| Formula | Space group | Method | Result |
|---|---|---|---|
| Mg4VPAs6 | No. 8 | MS-PBEl | unit-cell volume 607.3 Å³; number of atoms in the cell 24 |
| ZrSiC2 | No. 156 | PET-OMat-S+D3(BJ) (machine-learned potential) | unit cell volume 53.01 Å³; number of atoms in the cell 4; volume per atom 13.25 Å³ |
| Au4Si | No. 121 | GGA-PBEsol | unit cell volume (Z = 2) 175.2 Å³; volume per atom 17.52 Å³ |
| CF4 (tetrafluoromethane) | No. 15 | r²SCAN+rVV10 | cell volume (Z = 4) 238.0 Å³; volume per atom 11.90 Å³ |
| InSbSe3 | Pnma | r²SCAN+rVV10 | volume of the conventional unit cell 542.0 Å³; number of formula units Z 4 |
| V2O3H(OH)2 | No. 12 | r²SCAN+rVV10 | volume of the unit cell (Z = 2) 166.0 Å³; volume per atom 8.300 Å³ |
| orpiment (As2S3) | P21/c | r²SCAN+D3(BJ) | unit-cell volume (Z = 4) 472.3 Å³ |
| TiNb2Mo3 | No. 35 | r²SCAN+D3(BJ)-ATM | cell volume V 196.5 Å³; number of formula units Z 2; volume per atom 16.38 Å³ |
| yuanjiangite (AuSn) | - | LAK | unit cell volume (Z = 2) 100.6 Å³ |
| Co14Ni | P42/mnm | r²SCAN | unit cell volume (30 atoms) 326.1 Å³ |
| InBSb2 | No. 115 | LDA | conventional cell volume (Z = 1) 97.68 Å³ |
| Cu2ZnAl | No. 225 | GGA-PBE | unit-cell volume (16 atoms) 210.1 Å³ |
| K3PmDy2O6 | C2/m | r²SCAN | cell volume V (Z = 2) 394.8 Å³ |
| Au3AsSe3 | No. 161 | SevenNet-l3i5+D3(BJ) (machine-learned potential) | unit cell volume (hexagonal axes) 952.1 Å³; number of formula units Z 6 |
| KLa2AuTe6 | No. 129 | r²SCAN | volume of the conventional unit cell 635.2 Å³; number of formula units Z 2 |
| AuGaSe2 | No. 121 | HSE | cell volume 436.3 Å³; number of atoms in the cell 16 |